First-principles data

α-SnTe by r2SCAN+rVV10, Reuss's bound at 300 K -> Reuss bulk modulus at 300 K from dispersion-corrected r2SCAN 34.7 GPa; vs experimental value: SnTe (cubic, Fm-3m): bulk modulus 43.5 GPa (300 K)